When rhombohedral BP [R-3m] is calculated with r2SCAN shifted to the HSE06 gap, the calculated onset above band gap is 2.03 eV, the onset of direct absorption at 10 per μm is 4.06 eV, the direct absorption at 589 nm is 0.00 per μm and the efficiency of an ideal solar cell 0.5 μm thick by direct absorption is 0.5 %. When tetragonal In₅AuSe₈ [P-42m] is calculated with r2SCAN+rVV10 shifted to the HSE06 gap, the calculated onset above band gap is 0.10 eV, the onset of direct absorption at 10 per μm is 2.32 eV, the direct absorption at 589 nm is 6.6 per μm and the efficiency of an ideal solar cell 0.5 μm thick by direct absorption is 26.7 %. When trigonal MoAl₂Sr₃O₉ [P-3m1] is calculated with r2SCAN shifted to the HSE06 gap, the calculated onset above band gap is 0.28 eV, the onset of direct absorption at 10 per μm is 3.83 eV, the direct absorption at 589 nm is 0.00 per μm and the efficiency of an ideal solar cell 0.5 μm thick by direct absorption is 5.2 %. When CsPuBr2Cl6 [P-1] is calculated with r2SCAN+rVV10 shifted to the HSE06 gap, the calculated onset above band gap is 0.34 eV, the onset of direct absorption at 10 per μm is 2.90 eV, the direct absorption at 589 nm is 3.1 per μm and the efficiency of an ideal solar cell 0.5 μm thick by direct absorption is 18.6 %.